Simulation summary

Q: What does r2SCAN+U give for monoclinic MnAg2F5 (C2/c, monoclinic)?
A: The modulus of rigidity is 15.9 GPa, the Young's modulus (Y) is 43.6 GPa, the Poisson ratio (ν) is 0.38, the mass per unit volume is 5.47 g/cm^3, the inverse volume compressibility is 55.4 GPa and the elastic anisotropy index Aᵁ is 2.0.

Task: estimate the DFT-r2SCAN result for hexagonal NbYB4 (P6/mmm, hexagonal).
Answer: mean atoms-in-molecules (AIM) charge on Y 1.45 e, mean atoms-in-molecules (AIM) charge on Nb 1.50 e and mean atoms-in-molecules (AIM) charge on B -0.74 e

Q: What does r2SCAN+rVV10 give for a PrCd(100) [Pm-3m]/SrMg2As2(0001) [P-3m1] stack, lattice match 2 (remark: this method failed a lab check: work of separation)?
A: The work of separation is 1.30 J m-2.

Task: estimate the r2SCAN+rVV10 with HSE06 band edges result for YInO3(11-20) [P6_3cm] grown on CdGeAs2(100) [I-42d].
Answer: valence band step from CdGeAs2 to YInO3 -2.65 eV and conduction band step from CdGeAs2 to YInO3 0.47 eV

Q: What does DFT-r2SCAN give for the O_{P}-Sn_{In} complex in cubic InP (F-43m, cubic)?
A: The metastable double donor level (2+/+) above E_v is 0.22 eV and the metastable donor level (+/0) above E_v is 0.21 eV.

Task: estimate the DFT-r2SCAN result for hexagonal Pt3Zr5 (P6_3/mcm, hexagonal).
Answer: n(Zr 4d) per atom summed over filled states 3.0, band center ε_4d − E_F of occupied Zr states -2.16 eV, n(Pt 5d) per atom summed over filled states 8.8 and band center ε_5d − E_F of occupied Pt states -4.09 eV

Task: estimate the DFT-r2SCAN result for Sr2AuUS5 (Cmc21).
Answer: band center ε_3p − E_F of occupied S states -2.72 eV

Task: estimate the DFT-r2SCAN result for orthorhombic Ba5HB3O9 (C222_1, orthorhombic).
Answer: calculated energy band gap 4.17 eV